DFT (PBE) run on AlYScN3 in No. 156 finished: unit-cell volume = 69.34 Å³, number of formula units Z = 1
DFT (r2SCAN) run on Ti4ON in No. 43 finished: unit cell volume = 584.2 Å³, number of atoms in the cell = 48, volume per atom = 12.17 Å³
DFT (r2SCAN) run on PbBaTeO6 in No. 149 finished: unit cell volume (9 atoms) = 149.8 Å³
DFT (r2SCAN) run on SnGe4S2Te3 in No. 160 finished: volume of the unit cell (hexagonal axes) = 782.9 Å³, number of formula units Z = 3
DFT (PBEsol) run on B4P3N in No. 215 finished: conventional cell volume = 80.22 Å³, number of formula units Z = 1, volume per atom = 10.03 Å³
DFT (r2SCAN) run on Zr2RuAl3 in P63/mmc finished: cell volume V (12 atoms) = 205.2 Å³
PET-OMat-S (machine-learned potential) run on Si3P4 in No. 176 finished: unit cell volume = 304.9 Å³, number of atoms in the cell = 14
DFT (r2SCAN) run on FeMo2B in No. 63 finished: unit-cell volume (16 atoms) = 198.6 Å³
DFT (PBEsol) run on Ca2Rb3Cl7 in No. 139 finished: volume of the unit cell = 755.6 Å³, number of atoms in the cell = 24, volume per atom = 31.48 Å³
RPBE run on TaGe2Sb in R3m finished: volume of the conventional unit cell (hexagonal axes) = 261.5 Å³, number of formula units Z = 3
DFT (r2SCAN) run on Pb4OF6 in No. 215 finished: unit cell volume (Z = 1) = 206.2 Å³
DFT (r2SCAN) run on RuBaGe in No. 129 finished: volume of the conventional unit cell (Z = 2) = 164.9 Å³
EAM (force field) run on PdNi in R-3m finished: conventional cell volume (hexagonal axes) = 79.22 Å³, number of atoms in the cell = 6, volume per atom = 13.20 Å³
DFT (LDA) run on Zr2HfN in No. 71 finished: conventional cell volume = 137.6 Å³, number of atoms in the cell = 8
DFT (PBEsol) run on hexagonal LaBr3 in P63/m finished: unit cell volume (Z = 2) = 241.8 Å³
hybrid DFT (HSE06) run on SnCdMg2Te4 in No. 10 finished: cell volume V = 224.9 Å³, number of formula units Z = 1, volume per atom = 28.11 Å³